First-principles data

1. platinum cobalt silicide PtCo2Si6 (Immm): PET-OMat-S (machine-learned potential) conventional cell volume (Z = 2) 249.9 Å³
2. Ta-Mn compound TaMn (Pm-3m): PBEsol conventional cell volume 27.70 Å³, number of atoms in the cell 2
3. Mo-Ir-Cu-Al compound MoIrCu2Al2 (Fmm2): PBEsol volume of the unit cell (Z = 4) 328.4 Å³
4. alpha-MnAs (P63/mmc): r2SCAN+rVV10 conventional cell volume 68.32 Å³, number of formula units Z 2, volume per atom 17.08 Å³
5. Li-Ni-Al compound LiNiAl2 (Fm-3m): PBEsol cell volume V 198.3 Å³, number of atoms in the cell 16
6. Ag2K2SeTe (P-6m2): SCAN+rVV10 volume of the conventional unit cell 171.3 Å³, number of formula units Z 1, volume per atom 28.54 Å³
7. NaBiS2 (P4/mmm): MACE-MPA-0 (machine-learned potential) volume of the conventional unit cell (Z = 1) 93.73 Å³, volume per atom 23.43 Å³
8. NbP (I41md): PET-MAD-S 1.6 (machine-learned potential) volume of the conventional unit cell 127.9 Å³, number of atoms in the cell 8, volume per atom 15.99 Å³